Calculated properties

## Ba₂(BO₃)Br [P3̄m1, no. 164], antisite oxygen on the bromine sublattice (OBr), under the most favorable growth conditions for the defect
r2SCAN with HSE06 band edges results
formation energy ΔE_f with the Fermi level at the center of the bandgap: 0.40 eV

## Ba₂AuAs [R3m, no. 160]
HSE06 results
theoretical lowest direct bandgap: 1.193 eV